At the CHGNet 0.3.0 (machine-learned potential) level, Ti2W3O12 [Pbcn] shows a bulk modulus B0 of 15 GPa. According to r2SCAN meta-GGA, SrAu3Al2 [Pnma] has a bulk modulus B0 of 83 GPa. At the PET-OMat-S (machine-learned potential) level, CsRbH2BrCl3 [C2] shows a bulk modulus B0 of 10 GPa. At the r²SCAN+rVV10 level, SrAu2Se2 [I41/amd] shows a bulk modulus B0 of 40 GPa. According to DFT-LDA, CaHgBr2 [R-3m] has a bulk modulus B0 of 15 GPa. According to r2SCAN meta-GGA, Heusler Co2HfAl has a bulk modulus B0 of 162 GPa. At the r2SCAN meta-GGA level, Y3Sc2Al3 [Immm] shows a bulk modulus B0 of 64 GPa. According to r2SCAN meta-GGA, La2HfO5 [Cmcm] has a bulk modulus B0 of 129 GPa. According to r²SCAN+rVV10, K2AuAs [Cmcm] has a bulk modulus B0 of 26 GPa. According to r2SCAN meta-GGA, Li2Sn5 [P4/mbm] has a bulk modulus B0 of 47 GPa. At the r2SCAN meta-GGA level, VWCr [I4mm] shows a bulk modulus B0 of 264 GPa. According to r²SCAN+rVV10, Er4GeSe3 [I4/mmm] has a bulk modulus B0 of 88 GPa. At the r²SCAN+rVV10 level, MgPdTe [F-43m] shows a bulk modulus B0 of 87 GPa. At the r2SCAN meta-GGA level, SnSbSe3 [P-3m1] shows a bulk modulus B0 of 24 GPa. At the r2SCAN meta-GGA level, CsDyMo2O8 [P2/c] shows a bulk modulus B0 of 40 GPa. At the r2SCAN meta-GGA level, ZrCo3B2 [R-3m] shows a bulk modulus B0 of 262 GPa.